orthorhombic Li2BeO2 in Fdd2, orthorhombic by DFT-HSE06 → computed band gap 8.31 eV
NbS2Br2 in C2/m by r2SCAN+D4 → density 4.25 g/cm³, energy above competing phases -48 meV/atom
hexagonal PdCu2Sn in P-6m2, hexagonal by DFT-r2SCAN → lowest optical phonon at the zone centre (negative if imaginary) 76.56 cm⁻¹
Li7ONTe in Imma by DFT-r2SCAN → energy of formation -1.08 eV/atom
tetragonal LaPdSi3 in I4mm, tetragonal by isotropic Eliashberg theory in r2SCAN → superconducting temperature by isotropic Eliashberg theory 0.4 K; vs measured: superconducting temperature = 2.6 K (BaNiSn3 type)
rhombohedral NiTcCl6 in R-3, rhombohedral, transition: Curie by r2SCAN+rVV10 fit to orders, mean field → mean-field Curie temperature by the fit to orders 297 K
rhombohedral MoN in R-3m, rhombohedral by DFT-r2SCAN → density 9.13 g/cm³, cohesive energy 5.66 eV/atom, states at Fermi level 0.423 per eV per atom; vs measured: MoN (phase not stated): density = 9.18 g/cm³
orthorhombic Ce2NiN3 in Immm, orthorhombic by DFT-r2SCAN → density 7.99 g/cm³, energy above competing phases -81 meV/atom, cohesive energy 5.81 eV/atom, states at Fermi level 0.62 per eV per atom
orthorhombic TeOF2 in Cmcm, orthorhombic by DFT-HSE06 → computed least direct gap 5.04 eV
trigonal NbTa2C3 in P-3m1, trigonal, using the HfTa2C3 cell parameters by DFT-PBEsol → resistivity from phonons at 300 K (in the basal plane) 21.43 μΩ cm, resistivity from phonons at 300 K (along c) 21.40 μΩ cm, electron-phonon coupling constant λ 0.862, electrons' mean free path at 300 K 3.711 nm
orthorhombic VIrP in Pnma, orthorhombic by DFT-r2SCAN → density 11.23 g/cm³, cohesive energy 5.87 eV/atom
ScCu2 in I4/mmm by DFT-PBEsol → elastic constant C13 87.95 GPa, elastic constant C33 185.2 GPa, elastic constant C44 55.81 GPa, Poisson's ratio (Hill average) 0.317
SrOs2O6 in P-31m by DFT-HSE06 → net moment 0.00 μB/atom
hexagonal TiTaCu2 in P-6m2, hexagonal by PET-OMAD-S (machine-learned potential) → lowest optical phonon at the zone centre (negative if imaginary) 63.93 cm⁻¹
tetragonal K2TlClF4 in P4/mmm, tetragonal by DFT-r2SCAN → density 4.61 g/cm³, cohesive energy 3.42 eV/atom
c-BN by GW (G0W0 from PBE) → computed band gap 6.04 eV; vs measured: band gap = 6.4 eV (zincblende, 300 K, indirect)